First-principles data

TeO3 (space group C2/m, monoclinic), free carriers (electrons) by r2SCAN+SOC => Seebeck coefficient at 900 K (doping 1e+18 per cm³) -543 μV/K, Seebeck coefficient at 900 K (doping 1e+19 per cm³) -346 μV/K, Seebeck coefficient at 900 K (doping 1e+20 per cm³) -164 μV/K
C12H8CoN4O2 (space group P21/c, monoclinic) by r2SCAN+rVV10 => electrons per atom (filled shells, Co 3d) 7.3, band centre from the valence band top (filled shells, Co 3d) -1.84 eV, electrons per atom (filled shells, C 2p) 2.4, band centre from the valence band top (filled shells, C 2p) -6.01 eV, electrons per atom (filled shells, O 2p) 4.7, band centre from the valence band top (filled shells, O 2p) -4.68 eV